Computed values

3R beta-CuSCN [R3m], temperature: 300, bands: hse06, carriers: holes, doping: 19 / AMSET (r2SCAN's bands fitted to HSE06's, with spin-orbit coupling) / mobility of holes at 300 K by AMSET along the second-best axis 25 cm²/(V s) / share of polar phonons in the pure crystal's scattering of holes at 300 K 96 % / rate at which polar phonons scatter holes in the pure crystal at 300 K 79.5 per ps / Seebeck coefficient with 10¹⁹ holes per cm³ at 300 K by AMSET 361 μV/K
Pd2BrCl3 [P1], temperature: 300, bands: hse06, carriers: holes, doping: 19 / AMSET (r2SCAN's bands fitted to HSE06's, with spin-orbit coupling) / mobility of holes at 300 K by AMSET along the second-best axis 58 cm²/(V s) / share of polar phonons in the pure crystal's scattering of holes at 300 K 79 % / rate at which polar phonons scatter holes in the pure crystal at 300 K 14.4 per ps / conductivity with 10¹⁹ holes per cm³ at 300 K by AMSET 40 S/cm / Seebeck coefficient with 10¹⁹ holes per cm³ at 300 K by AMSET 377 μV/K
Li5Al3Si2P2 [P-4m2], temperature: 300, carriers: holes, doping: 19 / r²SCAN / mobility of holes at 300 K by AMSET along the second-best axis 244 cm²/(V s) / share of polar phonons in the pure crystal's scattering of holes at 300 K 74 % / rate at which polar phonons scatter holes in the pure crystal at 300 K 18.0 per ps / mobility with 10¹⁹ holes per cm³ at 300 K by AMSET 126 cm²/(V s) / conductivity with 10¹⁹ holes per cm³ at 300 K by AMSET 202 S/cm / holes' deformation potential 3.6 eV
PbSb2O6 [P-31m], temperature: 300, carriers: holes, doping: 19 / r²SCAN / mobility of holes at 300 K by AMSET along the second-best axis 9 cm²/(V s) / share of polar phonons in the pure crystal's scattering of holes at 300 K 97 % / rate at which polar phonons scatter holes in the pure crystal at 300 K 200.4 per ps / mobility with 10¹⁹ holes per cm³ at 300 K by AMSET 24 cm²/(V s) / conductivity with 10¹⁹ holes per cm³ at 300 K by AMSET 39 S/cm / peak figure of merit with holes at 300 K for an assumed lattice 0.18